Calculated properties

formula	symmetry	case	method	remark	result	experimental value
WSnBaO₆	P312, No. 149	-	HSE06	-	calculated energy band gap 3.92 eV	-
CdGeAsP	Cc	O on As's site	r²SCAN with HSE06 band edges	further charges may be stable	FWHM at 300 K of the luminescence from hole capture by a centre of charge -1 0.27 eV	-
Ti2TaVGe2	P-4m2	on the lattice of Ti2ZrVGe2	vdW-DF3-opt2	-	electronic DOS in a window of about ±0.2 eV centered on the Fermi energy 0.602 states/eV per atom	-
GaInAl₂AsSb₃	Amm2, No. 38	with the lattice vectors of Al₂InGaPSb₃	r²SCAN	-	average nearest-neighbour interatomic distance 2.599 angstrom; average of the 4 shortest interatomic distances from the As site 2.552 angstrom	-
Al₂CuPt₄Y	R3̄m, No. 166	-	r²SCAN	-	energy width ΔE of the hyperbolic window 0.00 eV; mean imaginary part of the interband dielectric function from 800 to 2500 nm 39	-
wurtzite aluminum nitride	P6₃mc, No. 186	Li(Al)-V(N) complex	r²SCAN	-	association energy (Li(Al) (q = 0) + V(N) (q = +2) -> (Li(Al)–V(N)) (q = +2), positive means attraction) 2.58 eV; association energy (Li(Al) (q = 0) + V(N) (q = +1) -> (Li(Al)–V(N)) (q = +1), positive means attraction) 3.10 eV; association energy (Li(Al) (q = -1) + V(N) (q = +1) -> (Li(Al)–V(N)) (q = 0), positive means attraction) 2.44 eV; association energy (Li(Al) (q = -2) + V(N) (q = +1) -> (Li(Al)–V(N)) (q = -1), positive means attraction) 2.24 eV; association energy (Li(Al) (q = -2) + V(N) (q = 0) -> (Li(Al)–V(N)) (q = -2), positive means attraction) 1.01 eV	-
MnHg₂TlCl₈	P1̄, No. 2	-	r²SCAN+U+rVV10	-	principal component of the electric field gradient at the thallium site -7.86 ×10²¹ V/m²; η of the EFG at Tl 0.53	-
γ-MnO2	C2/m	-	GW (G0W0@r²SCAN)	-	calculated smallest valence-to-conduction band separation at the same k-point 1.77 eV; calculated energy gap including spin-orbit interaction 1.51 eV; energy separation between the spin-up and spin-down valence band maxima 0.42 eV; separation of the spin-resolved conduction band edges Ec↑ and Ec↓ 0.20 eV; quasi-particle pole strength at the valence band top 0.69; spectral weight of the quasiparticle peak at the CBM 0.70	MnO2 (pyrolusite, P42/mnm): band gap = 0.25 eV; MnO2 (β): band gap = 0.26 eV (thermal gap from intrinsic conduction, intrinsic conductivity vs temperature)
KMg2MoF8	C2/m	-	r²SCAN+U	-	electron DOS mass mde 0.37 m₀; NC (300 K) 5.7e+18 per cm³; gap to the next-higher conduction band in the same spin channel 0.63 eV; energy of the opposite-spin conduction band minimum above the CBM 0.12 eV; hole density-of-states effective mass 28 m₀; effective density of states for holes at T = 300 K 3.7e+21 per cm³	-
Mn2Ga2Al2Te7Se	Pm	-	r²SCAN+rVV10	-	bulk modulus 33 GPa	-
GaMnCa₂S₅	Cmc2₁, No. 36	-	r²SCAN	-	conduction-band effective mass along a 0.47 m₀; effective mass of electrons along the crystallographic c axis 1.4 m₀	-
Rb2NaRhF6	Fm-3m	electrons	r²SCAN+SOC	-	thermoelectric power at 900 K and a carrier density of 1e+18 cm⁻³ -798 uV/K; thermoelectric power at 900 K and a carrier density of 1e+19 cm⁻³ -599 uV/K; thermoelectric power at 900 K and a carrier density of 1e+20 cm⁻³ -401 uV/K; thermoelectric power at 900 K and a carrier density of 1e+21 cm⁻³ -202 uV/K	-